Computed values

According to HSE06 + SOC, p-type conduction in Ge7Si9 (No. 6) has a Seebeck coefficient S at T = 300 K and doping concentration 1e+18 cm⁻³ of 422 μV/K, a Seebeck coefficient S at T = 300 K and doping concentration 1e+19 cm⁻³ of 240 μV/K, a Seebeck coefficient S at T = 300 K and doping concentration 1e+20 cm⁻³ of 98 μV/K and a Seebeck coefficient S at T = 300 K and doping concentration 1e+21 cm⁻³ of 29 μV/K.
At the DFT-r2SCAN level, ScMn4Si2 (No. 136) shows a shear modulus of 51 GPa.
According to DFT-r2SCAN, In3CrO6 (No. 148) has a volume per atom of 12.2 Å³ per atom.
At the r²SCAN+rVV10 level, Sr2AcUS6 (No. 14) shows a first-neighbor distance r(U–S) of 2.59 Å, a first-neighbor distance r(Ac–S) of 2.92 Å and a first-neighbor distance r(Sr–S) of 2.98 Å.
According to r²SCAN+rVV10 shifted to the HSE06 gap, Cs3Pr2NdSe6 (No. 12) has a n(589 nm, E ⊥ ab) of 2.36, a refractive index along the a axis at 589 nm of 2.49 and a refractive index at 589 nm for light polarized along b of 2.49.
According to DFT-HSE06, a neutral Ga vacancy in Zn2Ga2Al3 (P-1) (28-atom cell, from the pure elements) (remark: doubtful: it includes the strain energy of another functional's geometry) has a ΔE_f of 0.16 eV.
According to r²SCAN+U+rVV10, Rb3V2Br9(0001) (No. 194) (top layer Rb, then 3 Br) has a surface energy γ of 0.17 J/m².
According to HSE06 + SOC, p-type conduction in BaAuSeF (No. 67) has a Seebeck coefficient S at T = 300 K and doping concentration 1e+18 cm⁻³ of 463 μV/K, a Seebeck coefficient S at T = 300 K and doping concentration 1e+19 cm⁻³ of 265 μV/K, a Seebeck coefficient S at T = 300 K and doping concentration 1e+20 cm⁻³ of 81 μV/K and a Seebeck coefficient S at T = 300 K and doping concentration 1e+21 cm⁻³ of 32 μV/K.
At the HSE06 + SOC level, the HgxZn1−xSe (x = 0.625)/MgSe1−xTex (x = 0.375) heterojunction, pseudomorphic on GaSb(001) shows a conduction band discontinuity ΔE_c (positive if higher in MgSe0.625Te0.375) of 1.926 eV, a valence band discontinuity ΔE_v (positive if higher in Hg0.625Zn0.375Se) of 0.479 eV, a calculated bandgap of Hg0.625Zn0.375Se of 0.419 eV and a calculated bandgap of MgSe0.625Te0.375 of 2.824 eV.
According to r²SCAN+rVV10, BiInTe (No. 55) has an E_form of -0.31 eV per atom.
At the DFT-r2SCAN level, Mn2Ni2PdCu (No. 123) shows a net magnetic moment μ of 1.59 Bohr magnetons per atom.
At the r²SCAN+rVV10 level, Fm-3m YSb(100) on P63mc AlN(10-10) (remark: this method failed a lab check: work of separation) shows a work of separation W_sep of 1.07 J/m².
At the r²SCAN+rVV10 level, GaSbS3(111) (No. 62) (top layer S, then Sb, S and S) shows an outward relaxation of surface S atoms relative to the slab center of 0.28 Å.
At the DFT-r2SCAN level, La2Ir5Ge3 (No. 72) shows a real part of the dielectric function at 633 nm of -1.2 and an optical dielectric constant (imaginary part, 633 nm) of 20.
According to DFT-HSE06, In3Y4BN8 (No. 156) (at a pressure of 10 GPa) has a conduction-band effective mass of 0.19 m_e.
At the r²SCAN+rVV10 level, TlInCl3 (No. 147) shows an average net Bader charge per Tl atom of 0.78 e, an average net Bader charge per In atom of 1.21 e and an average net Bader charge per Cl atom of -0.66 e.
According to r²SCAN0, Hf3PtSe8 (No. 1) (ordered variant in P1) (remark: doubtful: it includes the strain energy of another functional's geometry) has a total-energy difference E − E(ordered C2/m) of 32.59 meV per atom.
According to DFT-r2SCAN, CuSc5Se8 (No. 216) has a shear modulus of 22.3 GPa, an elastic modulus of 60.2 GPa, a Poisson's ratio (μ) of 0.35, a crystal density of 4.48 g cm⁻³, a bulk modulus of 66.8 GPa and an elastic anisotropy (universal index) of 0.44.
According to r²SCAN+rVV10, K2SnAs2Se6 (No. 147) has a conduction-band effective mass parallel to the ab plane of 0.42 m_e and a m_e* along c of 0.73 m_e.
According to r²SCAN+rVV10, InMo3O6 (No. 11) has a net magnetic moment μ of 0.00 Bohr magnetons per atom.
At the r²SCAN+rVV10 level, Imm2 Cu2GeTe3(121) on P42/mnm SnO2(101) (remark: this method failed a lab check: work of separation) shows a work of separation W_sep of 0.96 J/m².
At the r²SCAN+U level, the (10-12) surface of MgZnMnF6 (P-31c) (ending in 2 F over 2 F and MgZn) shows a calculated surface band gap of 3.79 eV.
According to DFT-PBEsol, Sb incorporated on the Se sublattice in TiSnS3Se (No. 44) (1/6 substitution) has a N(E) within ~0.4 eV of E_F of 0.311 states/eV per atom.
At the r²SCAN+rVV10 level, Li3Tl3MgBr8 (R-3m) shows an occupation n_6s per Tl atom of 1.9, a thallium 6s band centre (filled states only, valence band top at zero) of -3.90 eV, an occupation n_6p per Tl atom of 0.8, an occupation n_4p per Br atom of 5.6 and a bromine 4p band centre (filled states only, valence band top at zero) of -2.04 eV.
According to DFT-PBEsol, Na3Ag2AuF6 (No. 12) ((001)-plane biaxial strain: -0.8%) has a volume per atom of 14.8 Å³ per atom.
At the DFT-r2SCAN level, RbAgCrO4 (No. 159) shows a V_zz(Cr) of -0.126 ×10²¹ V/m², a (V_xx − V_yy)/V_zz at the Cr site of 0.00, a magnitude of C_Q(Cr) of 0.455 MHz and a frequency of the uppermost Cr NQR line of 0.228 MHz.
According to DFT-r2SCAN, the (001) surface of Y2AgAu3Al4 (P-4m2) (ending in Y over Au) has a workfunction of 2.90 eV.
According to PET-OMat-S (machine-learned potential), MnNi2Ga3 (No. 123) has a bulk modulus B of 138 GPa.
At the DFT-r2SCAN level, a neutral Zn monovacancy in Sr2CaZn (No. 123) (at the Zn-rich extreme) shows a ΔE_f of 0.72 eV.
At the r²SCAN+rVV10 level, orthorhombic GeS(100) (No. 62) (top layer Ge, then S) shows an outward relaxation of surface Ge atoms relative to the slab center of -0.04 Å.
At the r²SCAN + SOC level, n-type carriers in BiZnF5 (No. 15) shows a Seebeck coefficient S at T = 300 K and doping concentration 1e+18 cm⁻³ of -579 μV/K, a Seebeck coefficient S at T = 300 K and doping concentration 1e+19 cm⁻³ of -381 μV/K, a Seebeck coefficient S at T = 300 K and doping concentration 1e+20 cm⁻³ of -193 μV/K and a Seebeck coefficient S at T = 300 K and doping concentration 1e+21 cm⁻³ of -59 μV/K.
At the r²SCAN+rVV10 level, amorphous Ge45Sb11Se29Te15 (remark: a learned potential made the glass) shows a volumetric mass density of 5.22 g cm⁻³.